Simulation summary

[PBEsol+DMFT] Hf2ZrVN4 (R3m), (11-20) surface, 4.7 Å film: coefficient of the T-linear term in the electronic heat capacity = 6.392 mJ/(mol K²)
[r2SCAN+rVV10] Tl3Mn2PuSe6 (C2/m): formation energy relative to the convex hull = 19 meV atom⁻¹, E_coh = 3.72 eV atom⁻¹, N(E_F) = 0.33 per eV per atom, unrenormalized Sommerfeld coefficient γ_0 = 9.4 mJ/(mol K²), density ρ = 7.81 g/cm³, ΔE_f with SOC = -0.865 eV atom⁻¹
[PET-OMAD-S (machine-learned potential)] SnGa2MgN4 (I-42m): minimum optical phonon frequency ω_min at the Γ point (imaginary modes negative) = 166.6 cm⁻¹, direction-averaged CLTE at 300 K = 4.099 10⁻⁶/K, average Grüneisen parameter at 300 K = 0.773, C_p at 300 K = 146.48 J/(mol K), entropy at 298.15 K = 139.84 J/(mol K)
[r²SCAN] GaPr (Cmcm): formation energy relative to the convex hull = 0.0 meV atom⁻¹, N(E_F) = 0.82 per eV per atom, unrenormalized Sommerfeld coefficient γ_0 = 3.88 mJ/(mol K²), density ρ = 6.48 g/cm³, net magnetisation without the 4f contribution = 0.26 μB per formula unit
[r²SCAN] Mg2Co3Sb (R-3m): formation energy relative to the convex hull = 223 meV atom⁻¹, E_coh = 3.35 eV atom⁻¹, N(E_F) = 0.42 per eV per atom, unrenormalized Sommerfeld coefficient γ_0 = 5.88 mJ/(mol K²), density ρ = 6.26 g/cm³, ΔE_f with SOC = 0.009 eV atom⁻¹
[r²SCAN] AlAuMn (P6_3/mmc): formation energy relative to the convex hull = 9 meV atom⁻¹, E_coh = 3.82 eV atom⁻¹, N(E_F) = 0.27 per eV per atom, unrenormalized Sommerfeld coefficient γ_0 = 1.89 mJ/(mol K²), density ρ = 9.74 g/cm³, ΔE_f with SOC = -0.433 eV atom⁻¹
[r²SCAN] TlZnNd (P6_3/mmc) (remark: 4f levels left out): formation energy relative to the convex hull = 43 meV atom⁻¹, N(E_F) = 0.40 per eV per atom, unrenormalized Sommerfeld coefficient γ_0 = 2.85 mJ/(mol K²), density ρ = 9.28 g/cm³, ΔE_f with SOC = -0.468 eV atom⁻¹
[r²SCAN] IrNi3Cr (P2_1/m): formation energy relative to the convex hull = 107 meV atom⁻¹, E_coh = 4.91 eV atom⁻¹, N(E_F) = 1.11 per eV per atom, unrenormalized Sommerfeld coefficient γ_0 = 13.10 mJ/(mol K²), density ρ = 11.85 g/cm³, ΔE_f with SOC = 0.002 eV atom⁻¹